First-principles data

## Fe2V2O7 [C2/c]
r²SCAN+U results
maximum altermagnetic spin splitting: 0.20 eV
mean altermagnetic spin-splitting energy ⟨ΔE⟩: 0.019 eV
energy of the lowest non-altermagnetic order relative to the lowest altermagnetic order: 1.6 meV per magnetic atom

## pyrolusite (manganese dioxide)
r²SCAN+U results
maximum altermagnetic spin splitting: 0.62 eV
mean altermagnetic spin-splitting energy ⟨ΔE⟩: 0.090 eV
energy of the lowest non-altermagnetic order relative to the lowest altermagnetic order: 0.1 meV per magnetic atom